DFT results

Calculations on BaH₂S₈ in P-1 with r²SCAN+rVV10 yield a m_e* at 12° from [101] of 1.1 m0, an effective mass of electrons at an angle of 33° to the normal of the (100) plane of 1.4 m0 and a m_e* at 6° from the (010) plane normal of 3.9 m0.
Calculations on antisite silver on the gallium sublattice (AgGa) in Ag₂Ga₂Te₃Se in C2 with r²SCAN+rVV10 with HSE06 band edges yield an unpaired-electron count n_unp at a net charge of -1 of 1 and an unpaired-electron count n_unp at a net charge of -2 of 0.00.
With r2SCAN meta-GGA, we obtain for Tb₅Ge₃C in P6₃/mcm a ΔE_f of -0.86 eV/atom.
With r2SCAN meta-GGA, we obtain for Zr2IrAl3 in P63/mmc a bulk elastic modulus of 152 GPa.
Calculations on Ta₂AgZn in Cmm2 with r2SCAN meta-GGA yield a density of states at the Fermi energy including spin-orbit interaction of 0.58 per eV per atom.
With r²SCAN+U, we obtain for LiUBr₅ in C2/c a site-projected magnetic moment of U of 1.96 Bohr magnetons.
With HSE06 hybrid DFT, we obtain for BaSrNi₂Zn₂Ge₄ in C222 a volume per atom of 19.5 Å³ per atom.
Calculations on two-layer Sb₂Se₂S with r²SCAN+rVV10 yield an out-of-plane interlayer force constant per unit area of 41.0 GPa/nm, a tangential stiffness of 15.7 GPa/nm and a vdW gap between facing atomic planes of 2.816 angstrom.
Calculations on Sr₂Pd₅Cu₅ in Pmmm with r2SCAN meta-GGA yield a resistivity–mean free path product along the worst axis of 17.8 ×10⁻¹⁶ Ω m².
Calculations on TaZrN2 in P-62m with rMS-RPBEl yield a volume per atom of 11.5 Å³ per atom.
Calculations on Cmcm NaAlF4(010) on Immm Rb2PtS2(001) with r²SCAN+rVV10 yield an interfacial work of separation of 0.549 J m⁻², a minimum interfacial distance of 2.77 angstrom and an interface dipole potential step ΔV of 0.774 eV.
With PET-MAD-S 1.6 (machine-learned potential), we obtain for CsZn₄Bi₃ in P4/mmm a bulk elastic modulus of 23 GPa.
Calculations on YNiSb in F-43m (-0.8% biaxial strain in the (001) plane) with DFT (PBEsol) yield a strain energy per atom of 2.280 meV atom⁻¹.
Calculations on amorphous B₈C₈₆H₆ (at.%, 3.199 g/cm3) with r²SCAN with HSE06's shift (remark: a learned potential made the glass; this method failed a lab check: refractive index) yield a RI at 633 nm of 2.738.
With r2SCAN meta-GGA, we obtain for Sr₇Au₅ in C2/m a density of states at the Fermi level of 0.51 per eV per atom.
With r²SCAN + SOC, we obtain for negative charge carriers (e⁻) in Cu₂AuAsSe₄ in I-42m (remark: The undoped crystal's own electrons and holes change the coefficient by 10 μV/K or more up to 10²⁰ per cm³ at 300 K, up to 10²¹ at 600 K and up to 10²¹ at 900 K, and the second set's often at heavier doping and lower temperature too. Those values, of which some even have their sign reversed, hang on the overlap, and on giving electrons and holes the same relaxation time. r2SCAN can close a real gap) a S at carrier concentration 1e+18 cm⁻³ and T = 300 K of 24 μV K⁻¹, a S at carrier concentration 1e+19 cm⁻³ and T = 300 K of 24 μV K⁻¹, a S at carrier concentration 1e+20 cm⁻³ and T = 300 K of 20 μV K⁻¹ and a S at carrier concentration 1e+21 cm⁻³ and T = 300 K of -25 μV K⁻¹.
Calculations on a tungsten atom occupying a tantalum lattice site (WTa) in Sr₄Ta₂O₉ in P6₃/m with HSE06 hybrid DFT yield a transition level ε(0/+) measured from the VBM of 4.14 eV, a transition level ε(0/+) measured down from the CBM of 1.75 eV, a transition level ε(-/0) measured from the VBM of 4.75 eV and a transition level ε(-/0) measured down from the CBM of 1.14 eV.
With r²SCAN+rVV10, we obtain for BaSnS₂ in Pm a 5p-projected electron count per Ba site in the occupied bands of 6.0, an occupied Ba 5p band centre relative to the VBM of -12.62 eV, a 5s-projected electron count per Sn site in the occupied bands of 1.7, an occupied Sn 5s band centre relative to the VBM of -5.89 eV, a 5p-projected electron count per Sn site in the occupied bands of 2.0 and a 3p-projected electron count per S site in the occupied bands of 5.0.
With diffusion Monte Carlo on cohesion (with LDA's fixed nodes, against r²SCAN), we obtain for SrSc₂F₈ in I-42m a cohesive energy correction ΔE_coh from diffusion quantum Monte Carlo of 0.01 eV/atom.
Calculations on p-type transport in phosphenic fluoride (PO₂F) in P2₁2₁2₁ with HSE06 + SOC yield a S at carrier concentration 1e+18 cm⁻³ and T = 300 K of 768 μV K⁻¹, a S at carrier concentration 1e+19 cm⁻³ and T = 300 K of 569 μV K⁻¹, a S at carrier concentration 1e+20 cm⁻³ and T = 300 K of 372 μV K⁻¹ and a S at carrier concentration 1e+21 cm⁻³ and T = 300 K of 182 μV K⁻¹.
With r²SCAN + SOC, we obtain for Bi2AsS2 in C2/m (remark: The undoped crystal's own electrons and holes change the coefficient by 10 μV/K or more up to 10¹⁹ per cm³ at 300 K, up to 10¹⁹ at 600 K and up to 10²⁰ at 900 K, and the second set's often at heavier doping and lower temperature too. Those values, of which some even have their sign reversed, hang on the gap, and on giving electrons and holes the same relaxation time. r2SCAN usually makes a gap too narrow. HSE06 gives these bands a gap of 0.12 eV) an intrinsic electrical conductivity divided by the relaxation time at room temperature of 0.54 ×10¹⁸ per Ω m s, an intrinsic electrical conductivity divided by the relaxation time at 600 K of 2.2 ×10¹⁸ per Ω m s and an intrinsic electrical conductivity divided by the relaxation time at 900 K of 4.4 ×10¹⁸ per Ω m s.
With r²SCAN+D4, we obtain for C₆H₃Cl₂NO₂ in P2₁/m (under 6 GPa pressure) an effective mass of electrons of 1.77 m0.
Calculations on Co₂In₃ in P-3m1 with PBEsol+DMFT yield a largest paramagnetic-state d-shell local moment at long times of 0.402 Bohr magnetons, an instantaneous d-shell moment (maximum over sites) of 1.431 Bohr magnetons and a m*/m_band of 1.676.
With r²SCAN+rVV10, we obtain for HgMnTe₂ in R3m a mean force-constant self-term for Hg of 15 N/m, a mean force-constant self-term for Mn of 117 N/m and a mean force-constant self-term for Te of 74 N/m.
With r2SCAN meta-GGA, we obtain for Ta₂Nb₅Co₆ in R-3m a closest Co–Co contact distance of 2.42 angstrom, a shortest Nb–Co bond length of 2.54 angstrom, a shortest Ta–Co bond length of 2.66 angstrom and a shortest Ta–Nb bond length of 2.75 angstrom.
With r2SCAN meta-GGA, we obtain for Ti₈SnBi₂ in C2/m a closest Ti–Ti contact distance of 2.74 angstrom, a shortest Ti–Sn bond length of 2.83 angstrom and a shortest Ti–Bi bond length of 2.84 angstrom.
With HSE06 + SOC, we obtain for p-type transport in CdBeTe₂ in Pmn2₁ a S at carrier concentration 1e+18 cm⁻³ and T = 300 K of 399 μV K⁻¹, a S at carrier concentration 1e+19 cm⁻³ and T = 300 K of 215 μV K⁻¹, a S at carrier concentration 1e+20 cm⁻³ and T = 300 K of 91 μV K⁻¹ and a S at carrier concentration 1e+21 cm⁻³ and T = 300 K of 23 μV K⁻¹.
With r2SCAN meta-GGA, we obtain for Li₂PdNpO₆ in R3 an effective mass of electrons of 1.80 m0.
Calculations on Pd₃Al in I4/mcm with PET-OMat-S (machine-learned potential) yield a modulus of rigidity (Hill average) of 45.02 GPa, a Hill Young's modulus E_H of 123.2 GPa, a C11 of 250.8 GPa, a C12 of 86.56 GPa, a C13 of 128.1 GPa and a C33 of 220.4 GPa.
With r2SCAN meta-GGA, we obtain for TaNb₂Mo₂ in Cmcm a R(450 nm) of 57 %, a R(550 nm) of 57 %, a R(633 nm) of 60 % and a R(650 nm) of 61 %.
With optB86b-vdW, we obtain for PtPdPb in C2/m a density of electronic states g(E) within roughly 0.2 eV on either side of the Fermi level of 0.375 states/eV per atom.
With r2SCAN meta-GGA, we obtain for Mn2TiS4 in C2/m a 3d-projected electron count per Mn site in the occupied bands of 5.3, an occupied Mn 3d band centre relative to the VBM of -3.02 eV, a 3d-projected electron count per Ti site in the occupied bands of 2.6, an occupied Ti 3d band centre relative to the VBM of -3.19 eV, a 3p-projected electron count per S site in the occupied bands of 4.8 and an occupied S 3p band centre relative to the VBM of -3.50 eV.